First-principles data

According to r2SCAN with spin-orbit coupling, self-consistent, Mn7OsIr2Ga2 [I-4m2] has a MCA constant K from self-consistent r2SCAN calculations of 11.90 MJ/m³ and a magnetocrystalline anisotropy energy per magnetic site in r2SCAN with self-consistent spin-orbit coupling of 1.770 meV. At the DFT (r2SCAN) level, Y6PdCu5 [Cmmm] shows an ε′(633 nm) of -2.7 and an imaginary relative permittivity (2nk) at 633 nm of 6.1. At the DFT (r2SCAN) level, Ir<sub>7</sub>Sc<sub>3</sub>Si<sub>4</sub> [No. 12] shows a C46 of 8.0 GPa. According to DFT (r2SCAN), Ni<sub>9</sub>Ti<sub>2</sub>Zn [No. 123] has a distance between nearest nickel atoms of 2.50 Å, a shortest Ni–Zn bond length of 2.50 Å and a shortest Ti–Ni bond length of 2.50 Å.